| Compound | Space group | Theory | Unit cell volume [Å³] | Number of formula units Z |
|---|---|---|---|---|
| AgGaSnO2 | P1 | r2SCAN+rVV10 | 865.2 | 12 |